Computed values

Pb2VCl6 in R-3 by r²SCAN+U+rVV10 -> electron DOS mass mde 0.56 m_0, effective density of states for electrons at T = 300 K 1.1e+19 cm^-3, gap to the next-higher conduction band in the same spin channel 0.87 eV, mh* 10 m_0, mh* (DOS) 13 m_0, effective valence band density of states (300 K) 1.2e+21 cm^-3
monoclinic WRhYb₂O₆ in C2/m, No. 12 by r²SCAN+U -> minimum W–O interatomic distance 1.87 Å, minimum Rh–O interatomic distance 2.07 Å, minimum Yb–O interatomic distance 2.20 Å